Computed values

AMSET without the carriers' screening of phonons (r²SCAN's bands fitted to HSE06's, with spin-orbit coupling) predicts that BaCuCl3 (space group P21/c) has an electron mobility at 900 K (AMSET) of 1 cm²/(V s), an AMSET-calculated power factor (PF) at 900 K, maximised over electron concentration of 0.5 μW/(cm K²), a Seebeck coefficient calculated with AMSET at 900 K and an electron concentration of 10¹⁹ cm⁻³ of -378 μV K⁻¹, a zT_max (n-type, 900 K, assumed κ_lat) of 0.04, an AMSET electron mobility along the second-best axis at 900 K of 1 cm²/(V s) and an inverse electron lifetime due to polar phonons in the impurity-free crystal at 900 K of 1288.1 per ps.